Ga$_3$AlSb$_4$ (R3m, #160) by PET-OMAD-S (machine-learned potential) → entropy at 298.15 K 299.04 J/(mol K)
RuIr (P$\bar{6}$m2, #187) by PBEsol → entropy at 298.15 K 62.40 J/(mol K)
anti-NiAs-type niobium nitride (NbN) by PET-OMAD-S (machine-learned potential) → entropy at 298.15 K 32.48 J/(mol K) [experimental value: NbN (phase not stated): standard entropy = 8.25 cal/(mol K) (298 K)]
InGaO2 (R-3m) by PBEsol → entropy at 298.15 K 90.80 J/(mol K)
gamma-molybdenum monocarbide (MoC) by PBEsol → entropy at 298.15 K 26.28 J/(mol K) [experimental value: MoC (phase not stated): standard entropy = 8.2 cal/(mol K) (298 K)]
MoW$_2$ (I4/mmm, #139) by PET-OMAD-S (machine-learned potential) → entropy at 298.15 K 96.12 J/(mol K)
aluminum hydride (AlH3) (R$\bar{3}$c, #167), at a pressure of 4.5 GPa by PBEsol → entropy at 298.15 K 29.296 J/(mol K) [experimental value: AlH3 (hexagonal, R-3c) at ambient pressure: standard entropy = 30 J/(mol K) (298.15 K)]
α-potassium bifluoride (KHF2) (I4/mcm, #140) by PBEsol → entropy at 298.15 K 102.56 J/(mol K) [experimental value: standard entropy = 104.3 J/(mol K) (298 K)]
niggliite (PtSn), at a pressure of 4 GPa by PET-OMAD-S (machine-learned potential) → entropy at 298.15 K 80.38 J/(mol K)
SrGaSiH (P3m1, #156) by PET-OMAD-S (machine-learned potential) → entropy at 298.15 K 103.68 J/(mol K)
CdZn$_2$S$_3$ (P3m1, #156) by PBEsol → entropy at 298.15 K 192.30 J/(mol K)
In$_3$P$_2$As (P3m1, #156) by PBEsol → entropy at 298.15 K 208.08 J/(mol K)
CaCd$_2$Sb$_2$ (P$\bar{3}$m1, #164) by PET-OMAD-S (machine-learned potential) → entropy at 298.15 K 226.70 J/(mol K)
InAlP$_2$ (P3m1, #156) by PET-OMAD-S (machine-learned potential) → entropy at 298.15 K 109.24 J/(mol K)
WC-type VN (P-6m2) by PBEsol → entropy at 298.15 K 20.46 J/(mol K) [experimental value: VN (Fm-3m): standard entropy = 37.24 J/(mol K) (298 K)]
BaAuSb (P6$_3$/mmc, #194) by PBEsol → entropy at 298.15 K 148.35 J/(mol K)
AlGaN2 (R-3m) by PBEsol → entropy at 298.15 K 58.84 J/(mol K)
AgAl (I4$_1$/amd, #141) by PET-OMAD-S (machine-learned potential) → entropy at 298.15 K 72.56 J/(mol K)
KZnAs (P63/mmc) by PBEsol → entropy at 298.15 K 118.11 J/(mol K)
AgPt (P-3m1) by PET-OMAD-S (machine-learned potential) → entropy at 298.15 K 80.30 J/(mol K)
Ca$_2$As (I4/mmm, #139) by PET-OMAD-S (machine-learned potential) → entropy at 298.15 K 110.82 J/(mol K)
platinum(II) sulfide (PtS) (P4$_2$/mmc, #131), at a pressure of 10 GPa by PET-OMAD-S (machine-learned potential) → entropy at 298.15 K 56.84 J/(mol K) [experimental value: PtS (cooperite, P42/mmc) at ambient pressure: standard entropy = 13.16 cal/(mol K) (298.15 K)]
TlYS$_2$ (R$\bar{3}$m, #166) by PBEsol → entropy at 298.15 K 155.04 J/(mol K)
B$_3$N$_2$As (I$\bar{4}$m2, #119) by PBEsol → entropy at 298.15 K 49.140 J/(mol K)
PdS (P42/mmc) by PBE → entropy at 298.15 K 57.38 J/(mol K) [experimental value: PdS (P42/m): standard entropy = 46 J/(mol K) (298 K)]
Cs$_2$PtC$_2$ (P$\bar{3}$m1, #164) by PET-OMAD-S (machine-learned potential) → entropy at 298.15 K 206.15 J/(mol K)
PtCuAl$_2$ (P$\bar{6}$m2, #187) by PBEsol → entropy at 298.15 K 133.92 J/(mol K)
wurtzite zinc telluride (ZnTe) by PBEsol → entropy at 298.15 K 82.26 J/(mol K) [experimental value: ZnTe (F-43m): standard entropy = 79.496 J/(mol K)]
KScO$_2$ (R$\bar{3}$m, #166) by PBEsol → entropy at 298.15 K 82.16 J/(mol K)
InF3 (R-3c) by PET-OMAD-S (machine-learned potential) → entropy at 298.15 K 110.40 J/(mol K) [experimental value: standard entropy = 110 J/(mol K) (298 K)]
AlB2-type vanadium diboride (VB2) by PBEsol → entropy at 298.15 K 30.69 J/(mol K) [experimental value: standard entropy = 30.12 J/(mol K) (298.15 K)]
InAl2N3 (P3m1) by PET-OMAD-S (machine-learned potential) → entropy at 298.15 K 89.28 J/(mol K)